{"formula": "La3Si2", "sg": "P4/mbm", "case": "along: 1 0 0", "xc": "DFT (r2SCAN)", "ideal tensile strength (ITS) [GPa]": 8.37, "critical strain at the ideal tensile strength [%]": 16}